Computed values

1. NbAl<sub>2</sub>Ir (space group #123): r2SCAN unit-cell volume 60.86 Å³, number of atoms in the cell 4
2. Na<sub>4</sub>FeNi<sub>3</sub>O<sub>8</sub> (space group #12): PBE+U unit-cell volume 336.3 Å³, number of atoms in the cell 32
3. PbNpIrO6 (space group P-31c): r2SCAN unit-cell volume 271.1 Å³, number of formula units Z 2
4. Sc<sub>2</sub>AlN<sub>3</sub> (space group #164): r2SCAN unit-cell volume 62.34 Å³, number of atoms in the cell 6
5. In<sub>2</sub>V<sub>2</sub>O<sub>7</sub> (space group #227): r2SCAN+U unit-cell volume 953.9 Å³, number of atoms in the cell 88, volume per atom 10.84 Å³
6. BeCu2SiTeSe3 (space group Pm): PBEsol unit-cell volume 334.1 Å³, number of formula units Z 2
7. Rb<sub>2</sub>MoO<sub>3</sub>F<sub>2</sub> (space group #6): r2SCAN unit-cell volume (Z = 1) 158.2 Å³
8. YTa<sub>2</sub>Rh<sub>3</sub> (space group #123): r2SCAN+SOC unit-cell volume 105.5 Å³, number of formula units Z 1, volume per atom 17.58 Å³
9. Sc<sub>8</sub>P<sub>2</sub>As<sub>2</sub>BiSb<sub>3</sub> (space group #12): PET-OMat-S (machine-learned potential) unit-cell volume (32 atoms) 728.0 Å³, volume per atom 22.75 Å³
10. YAuOS (space group #166): GAM unit-cell volume (hexagonal axes) 442.5 Å³, number of formula units Z 6, volume per atom 18.44 Å³
11. Cs<sub>3</sub>F<sub>5</sub> (space group #43): r2SCAN unit-cell volume 1464 Å³, number of atoms in the cell 64
12. CdZn6Se7 (space group R3m): HSE06 unit-cell volume (hexagonal axes, Z = 3) 1006 Å³, volume per atom 23.94 Å³
13. KHCl<sub>2</sub> (space group #166): WC unit-cell volume (hexagonal axes) 368.4 Å³, number of formula units Z 3, volume per atom 30.70 Å³
14. W: EAM (force field) unit-cell volume 31.70 Å³, number of atoms in the cell 2
15. Ti<sub>2</sub>AlN (space group #160): r2SCAN unit-cell volume (hexagonal axes) 156.9 Å³, number of atoms in the cell 12
16. CdWN<sub>2</sub> (space group #194): r2SCAN unit-cell volume 90.56 Å³, number of formula units Z 2
17. Nb<sub>3</sub>Ru<sub>4</sub>Al (space group #123): PET-MAD-S 1.6 (machine-learned potential) unit-cell volume 122.6 Å³, number of atoms in the cell 8
18. ScRhZn<sub>2</sub>Cd<sub>2</sub> (space group #44): AM05 unit-cell volume 198.7 Å³, number of atoms in the cell 12, volume per atom 16.56 Å³
19. ThAsTe (space group #129): SevenNet-l3i5 (machine-learned potential) unit-cell volume 165.6 Å³, number of formula units Z 2
20. Zr2Si3C2Ge3 (space group R3m): PET-MAD-S 1.6 (machine-learned potential) unit-cell volume (hexagonal axes) 544.8 Å³, number of formula units Z 3, volume per atom 18.16 Å³
21. BaCaNH (space group R3m): PBE0 unit-cell volume (hexagonal axes, Z = 3) 235.6 Å³
22. PbGe<sub>7</sub> (space group #25): PET-OMat-S (machine-learned potential) unit-cell volume 209.2 Å³, number of atoms in the cell 8, volume per atom 26.15 Å³
23. Y<sub>6</sub>GaSe<sub>5</sub> (space group #12): r2SCANh unit-cell volume (Z = 2) 584.9 Å³
24. BaSrCa6Se8 (space group Imm2): PET-OMat-S (machine-learned potential) unit-cell volume (32 atoms) 919.2 Å³, volume per atom 28.73 Å³
25. SbAsTe3 (space group C2/m): optB86b-vdW unit-cell volume (20 atoms) 610.7 Å³
26. Pb<sub>2</sub>SSe (space group #31): LDA unit-cell volume 206.4 Å³, number of formula units Z 2
27. SrRh<sub>3</sub>B<sub>2</sub> (space group #191): PBEsol unit-cell volume (6 atoms) 79.38 Å³
28. NaHoTi<sub>2</sub>O<sub>6</sub> (space group #57): r2SCAN unit-cell volume (Z = 4) 440.4 Å³
29. FeB-type YPt (space group #62): PET-OMATPES (a learned potential that was trained on r2SCAN), at its own relaxed structure and not DFT's unit-cell volume (Z = 4) 176.6 Å³
30. Li<sub>2</sub>MgB<sub>3</sub> (space group #194): rev-vdW-DF2 unit-cell volume (12 atoms) 132.6 Å³
31. Co7Ag (space group Fm-3m): r2SCAN+rVV10 unit-cell volume 368.9 Å³, number of formula units Z 4
32. Mg<sub>4</sub>HgSeTe<sub>4</sub> (space group #44): optPBE-vdW unit-cell volume 672.3 Å³, number of formula units Z 2, volume per atom 33.61 Å³